Formula  Space group  Case  expt.  Functional  Remark  Result
Ba₃P₄ (100) on a SrIn₂O₄ (100) substrate  -  -  -  r2SCAN+rVV10 with HSE06 band edges  -  valence offset (film less substrate) 2.69 eV; conduction offset (film less substrate) 0.28 eV
V5S4  I4/m  (101) surface, 8.8 Å film  -  DFT-PBEsol  -  density of states within about 0.2 eV of the Fermi level 0.739 states/eV per atom
Hf2PtSi3  Fmmm  -  -  hybrid DFT (HSE06)  doubtful: it includes the strain energy of another functional's geometry  formation energy -0.77 eV per atom
Ca3 F3 N1  Pm3̄m  -  -  DFT (r2SCAN)  -  electron Frohlich coupling 2.34; electron polaron binding 155 meV; electron polaron mass 0.80 m_e; hole Frohlich coupling 2.99; hole polaron binding 199 meV; hole polaron mass 1.6 m_e
a-B₀.₇Ga₀.₃O₁.₂₉N₀.₁₄/GaAs insulator-semiconductor interface  -  -  -  DFT (r2SCAN)  a learned potential made the glass; this method failed its lab check  insulator density 2.538 g/cm³; insulator's optical permittivity 2.407
MgZr4S8  C2/m  -  -  DFT (r2SCAN)  -  permittivity at 633 nm (ε1) 6.9; permittivity at 633 nm (ε2) 0.38
Ag8 Cd4 Co1 S4 Se12 Sn3  Cm  -  -  hybrid DFT (HSE06)  -  theoretical band gap 0.00 eV
IrO₂ (110) on HfSi₂ (001)  -  -  -  r2SCAN+rVV10  -  work of separation 3.32 J/m²; shortest distance across 1.61 Å; contact potential 1.70 eV
La1 N5 Sr3 W1  Pna2₁  -  -  DFT (r2SCAN)  -  net magnetic moment 0.00 μB per atom
Sn2GePb5  P3m1  -  -  DFT (r2SCAN)  -  density 7.411 g/cm³; mean distance to the nearest neighbour 2.874 Å; lattice constant a 4.728 Å; lattice constant c 15.58 Å; mean distance from the Pb site to its 4 nearest neighbours 2.921 Å
β-GaS  P63/mmc  -  density = 3.86 g/cm³ (hexagonal (lamellar)), bulk modulus = 37 GPa  r2SCAN+rVV10  -  shear modulus 22.8 GPa; Young's modulus 56.5 GPa; Poisson ratio 0.24; density 3.91 g/cm³; hydrostatic bulk modulus 29.4 GPa; universal anisotropy index 3.8
CdZnTe2  P3m1  -  -  r2SCAN shifted to the HSE06 gap + SOC  -  refractive index at 589 nm (across c) 2.93; refractive index at 589 nm (along c) 3.02
Cl6 Li2 Rb1 Y1  R3̄  strained +1.8% in shear between [0001] and [11̄00]  -  DFT (r2SCAN)  -  energy relative to the unstrained cell 0.164 meV/atom; shear stress 0.100 GPa
Fe2 K1 S2  I4/mmm  -  -  DFT (r2SCAN)  -  distance to the next valence band of its spin 0.68 eV
Ga3 Ti2 Zn1  R3̄m  -  -  DFT-PBEsol  -  density of states within about 0.2 eV of the Fermi level 0.610 states/eV per atom; shear modulus (Hill average) 89.14 GPa; Young's modulus (Hill average) 216.2 GPa; elastic constant C11 239.4 GPa; elastic constant C12 66.44 GPa; elastic constant C13 64.94 GPa
I1 O3 Tl1  R3m  -  -  DFT (r2SCAN)  -  highest polar longitudinal frequency 787 cm-1